First-principles data

r2SCAN meta-GGA predicts that the (0001) surface of K3Na2Hf3Ti4Te14 (space group P-3m1) has a surface energy of 0.04 J/m2.

BEEF-vdW predicts that the (110) MgAg8Sn2 surface (space group C2/m) (t_film = 11.8 Å) (remark: doubtful: it includes the strain energy of another functional's geometry) has a surface energy of 0.78 J/m2.

r2SCAN meta-GGA gives the (101) LiAgInAlO4 surface (space group P21/m) a surface energy of 0.91 J/m2.

r2SCAN+rVV10 gives the (100) cubic perovskite CsSnCl3 surface a surface energy of 0.17 J/m2.

r2SCAN meta-GGA gives the (102) LaGeSe surface (space group P4/nmm) a surface energy of 0.37 J/m2.

HSEsol gives the (10-11) Sc2Ag2C surface (space group R-3m) (t_film = 11.2 Å) (remark: doubtful: it includes the strain energy of another functional's geometry) a surface energy of 1.11 J/m2.

PET-OMat-S (machine-learned potential) predicts that the (311) CaTl3 surface (space group Pm-3m) (t_film = 4.3 Å) has a surface energy of 0.48 J/m2.

r2SCAN meta-GGA gives the (001) wolframite-type ScNbO4 surface (space group P2/c) (terminated by O over O and ScNb) a surface energy of 1.42 J/m2.

r2SCAN meta-GGA predicts that the (11-20) WCoNi2Si5 surface (space group P3m1) (t_film = 7.5 Å) has a surface energy of 1.99 J/m2.

HSEsol+SOC predicts that the (110) surface of Ta2Co2AlSb (space group I-42d) (8.2 Å film) (remark: doubtful: it includes the strain energy of another functional's geometry) has a surface energy of 2.74 J/m2.

SevenNet-0 (machine-learned potential) predicts that the (110) VCo2Ga surface (space group Fm-3m) (t_film = 8.0 Å) has a surface energy of 1.63 J/m2.

rev-vdW-DF2 predicts that the (001) surface of YIr4Ga6 (space group I-42m) (13.8 Å film) (remark: doubtful: it includes the strain energy of another functional's geometry) has a surface energy of 1.73 J/m2.

r2SCAN meta-GGA gives the (111) BeRh2O4 surface (space group Fd-3m) (remark: may be polar) a surface energy of 1.65 J/m2.

DFT (PBEsol) gives the (001) Lu2ZrO5 surface (space group Cmcm) (t_film = 10.7 Å) a surface energy of 1.42 J/m2.

r2SCAN meta-GGA predicts that the (113) Fe6CoSi surface (space group P4/mmm) has a surface energy of 2.43 J/m2.

r2SCAN meta-GGA predicts that the (10-10) surface of Ti2GeC MAX phase (space group P63/mmc) (ending in Ge (out of Ti2Ge) over 2 Ti (out of Ti2Ge) and 2 C) has a surface energy of 1.83 J/m2.